Computed values

compound, symmetry, method, remark, total magnetic moment [μB per formula unit]
MgCoGe, P4/nmm, r²SCAN, the magnetic order is undecided, 0.00
BaCO3, R-3c, r2SCAN+rVV10, -, 0.00
SmCrO3, Pnma, PBE0, in its own antiferromagnetic order; 4f moments left out, 0.00
Ca2MnSb2, Cmc2_1, r2SCAN+rVV10, -, 0.00
Ag7HgZrNb7O24, R3, r2SCANh, -, 0.00
SrCuZn2, R-3m, PBEsol, -, 0.00
Tl3VO3S, P6_3, r²SCAN, -, 0.00
Mn2NiCuBi2, P-4m2, SCAN, another spin order may be lower, 9.02
MnNiTi2O6, R3, mBJ, other calculations of this phase find no net moment, 3.0
YbCdTiSbO7, Imma, r²SCAN, -, 1.00
ZrFeAl3, Pnma, r²SCAN, -, 0.00
BiAsO3, P2/c, r2SCANh, -, 0.00
SrBe11Se12, P-31m, HSE06, -, 0.00
beta-Zn3(PO4)2, -, HSEsol, -, 0.00
MnZnSe2, P3m1, PBE0, other calculations of this phase find no net moment, 5.0
Ag3Cu2F7, I4/mmm, r2SCAN+U, -, 0.00
In2Mn2N3Cl3, P-6m2, PBE, another spin order may be lower, 6.74
LiNbMoO6, Pc, r²SCAN, -, 0.00
Cu2Al2SeS3, Pm, r2SCAN+rVV10, -, 0.00
Ag2HgSnTe2S2, C2, r²SCAN, -, 0.00
chalcopyrite ZnGeSb2, -, PBEsol, -, 0.00
LiNiAlGe, F-43m, r²SCAN, -, 0.00
Cs2LiAsO4, Cmc2_1, r²SCAN, -, 0.00
MgScZr3CN4, Imm2, r²SCAN, -, 0.00